Calculated properties

Ba3Lu2O6(001) (space group I4/mmm), terminated by O over Ba by r2SCAN meta-GGA -> filled surface-state level above Ev 0.11 eV, average surface stress (fxx + fyy)/2 (positive in tension) 1.4 N/m
Cu2ZnSnTe3Se (space group Cm), electrons by HSE06 + spin-orbit coupling -> Seebeck coefficient S at T = 600 K and doping concentration 1e+18 cm⁻³ -208 uV/K, Seebeck coefficient S at T = 600 K and doping concentration 1e+19 cm⁻³ -214 uV/K, Seebeck coefficient S at T = 600 K and doping concentration 1e+20 cm⁻³ -99 uV/K
Sr2TaO3N (space group Cmcm) by r2SCAN meta-GGA -> mh* (∥ c) 0.24 m0, hole eff. mass (b direction) 0.70 m0
ScSn2 (space group I4_1/amd) by PBEsol + spin-orbit coupling -> phonon energy at which the cumulative resistivity at 77 K reaches 50% of its total 10 meV